Calculated properties

r2SCAN+rVV10 gives triclinic C<sub>16</sub>H<sub>15</sub>N<sub>3</sub>S<sub>2</sub> (P-1) an average volume per atom of 10.1 Å³ per atom.

r²SCAN predicts that orthorhombic Sc<sub>3</sub>CoAg<sub>2</sub> (Cmmm) has an electric field gradient V<sub>zz</sub> at Co of -0.54 ×10²¹ V/m², a cobalt electric field gradient (EFG) asymmetry parameter of 0.49, an absolute value of the nuclear quadrupole coupling constant of cobalt of 5.43 MHz and a highest Co NQR frequency of 1.14 MHz.

r²SCAN gives tetragonal MgY<sub>2</sub>Rh (P4/mmm) (remark: doubtful) a mean magnitude of the group velocity on the Fermi surface of 3.840 10⁵ m/s.

GGA-PBEsol gives tetragonal YSc<sub>2</sub>ZnN (P4/mmm) a bulk modulus B<sub>0</sub> of 103 GPa.